First-principles data

trigonal InGaSb2 in No. 156; DFT (PBEsol); unit cell volume: 126.3 Å³; number of formula units Z: 1; volume per atom: 31.58 Å³
Ga2AlAs3 in P-3m1; r2SCAN meta-GGA; unit cell volume (Z = 1): 112.4 Å³; volume per atom: 18.74 Å³
monoclinic CsInP in No. 12; r2SCAN+rVV10; unit cell volume (Z = 4): 392.4 Å³
CsLuSe2 in R-3m; SevenNet-l3i5 (machine-learned potential); unit cell volume (hexagonal axes): 382.4 Å³; number of atoms in the cell: 12; volume per atom: 31.87 Å³
rhombohedral Sc2Co3Ga in No. 166; r2SCAN meta-GGA; unit cell volume (hexagonal axes): 262.3 Å³; number of formula units Z: 3
cubic LiBeZrAu in No. 216; revTPSS; unit cell volume: 242.5 Å³; number of atoms in the cell: 16; volume per atom: 15.16 Å³
triclinic CdAlInGeSbAs3 in No. 1; DFT (PBEsol); unit cell volume: 212.5 Å³; number of atoms in the cell: 8; volume per atom: 26.56 Å³
tetragonal RhIr in No. 123; r2SCAN meta-GGA; unit cell volume (2 atoms): 27.90 Å³
monoclinic C6H5Br3Se in No. 15; r2SCAN+rVV10; unit cell volume: 1885 Å³; number of formula units Z: 8
ZnSnS2 in P-6m2; DFT-LDA; unit cell volume (8 atoms): 204.8 Å³
monoclinic BaPtP6 in No. 12; PET-OMat-S (machine-learned potential); unit cell volume: 375.4 Å³; number of formula units Z: 2
orthorhombic SnPbSSe in No. 59; B1WC; unit cell volume: 207.4 Å³; number of atoms in the cell: 8
monoclinic HfNi3Si4 in No. 6; r2SCAN meta-GGA; unit cell volume: 108.5 Å³; number of atoms in the cell: 8; volume per atom: 13.56 Å³
hexagonal Ni4SiO7 in No. 173; r2SCAN+U; unit cell volume: 237.4 Å³; number of atoms in the cell: 24
monoclinic ordered Hf1.5Zr0.5CSi in No. 6; r2SCAN meta-GGA; unit cell volume (8 atoms): 114.1 Å³
CdScPuO6 in P-31c; r2SCAN+U; unit cell volume (18 atoms): 241.4 Å³